Simulation summary

According to RPBE, the (102) stannite Cu2GeHgTe4 surface (space group #121) has an adsorption energy of H by RPBE of -0.24 eV, an adsorption energy of CO by RPBE of -0.46 eV and an adsorption energy of H less that of CO by RPBE of 0.22 eV.
At the RPBE level, the (113) Au7CuInNb surface (space group #8) shows an adsorption energy of H by RPBE of -0.16 eV.
At the RPBE level, the (10-10) D019 Fe3Ge surface (space group #194) shows an adsorption energy of H by RPBE of -0.49 eV, an adsorption energy of N by RPBE of -0.20 eV and an adsorption energy of H less that of N by RPBE of -0.286 eV.
At the RPBE level, the (001) CuHg7Ta24Ti8 surface (space group #99) shows an adsorption energy of H by RPBE of -0.23 eV, an adsorption energy of OH by RPBE of -0.41 eV and an adsorption energy of H less that of OH by RPBE of 0.17 eV.
At the RPBE level, the (103) surface of SmNi2Si2 (space group I4/mmm) shows an adsorption energy of H by RPBE of -0.31 eV, an adsorption energy of N by RPBE of -0.63 eV and an adsorption energy of H less that of N by RPBE of 0.32 eV.